Calculated properties

Compound; Symmetry; Method; Remark; Magnetic moment [μB per formula unit]
Al2Fe3Si4; #63; OFR2; -; 0.00
PbPd2TiO5; Pmma; r2SCAN; -; 0.00
CoCsO9P3; #1; r2SCAN; -; 0.00
Br2Cl5Pu; #12; r2SCAN+rVV10; -; 0.00
FeNiZn2; #123; r2SCAN+rVV10; -; 2.51
AuCu4Y; #216; r2SCAN; -; 0.00
Mn4Se3Te; Amm2; PBE+D3(BJ); another spin order may be lower; 5.62
magnesium hydride (MgH2); #164; r2SCAN; -; 0.00
Rh3Y7; #186; PBE; -; 0.00
GeMn3O4; #8; rev-vdW-DF2; another spin order may be lower; 13.12
AgO3Pt; #2; r2SCAN; -; 0.00
BaSb2O6; P63/mcm; r2SCAN; -; 0.00
CaHf2O5; #9; r2SCAN; -; 0.00
Co3Ir4Ru; #123; r2SCAN; -; 2.26
Mn2SnV; #225; r2SCAN; -; 4.99
SbSBr; P21/m; r2SCAN+D4; -; 0.00
Ge3Sc; #65; r2SCAN; -; 0.00
Fe3NiB4; Pm; PBE; another spin order may be lower; 2.41
I5MnNaZn; #146; r2SCAN; -; 0.00
KTl2AuO2; Pnnm; rev-vdW-DF2; -; 0.00
rock salt lanthanum monosulfide; #225; r2SCAN; -; 0.00
HfMn2Sb2; I4/mmm; HSEsol; another spin order may be lower; 7.65
Ti2VO5; Cc; HSE06; -; 0.00
La2AlWN5; P21/m; r2SCAN; -; 0.00